Na4Pa3O10 (I4/mmm) was studied in r²SCAN, where its calculated band gap with spin-orbit coupling equals 0.00 eV.

Within rVV10, a sheet of PbI2 (P3m1) (1 layer) is found to have a formation energy of -0.90 eV per atom.

alpha-Gd2Mo3O12 (at 300 K) was studied in r²SCAN, where its median free path (heat carriers) equals 2.0 nm, its median speed (heat carriers) equals 1.8 km/s and its median lifetime (heat carriers) equals 1.2 ps.

Mg2GaTaN4 (Pmn21) was studied in r²SCAN, where its rms displacement at 298 K (Ta, a) equals 0.053 Å, its rms displacement at 298 K (Ta, b) equals 0.054 Å, its rms displacement at 298 K (Ta, c) equals 0.062 Å, its rms displacement at 298 K (N, a) equals 0.069 Å, its rms displacement at 298 K (N, b) equals 0.069 Å and its rms displacement at 298 K (N, c) equals 0.075 Å.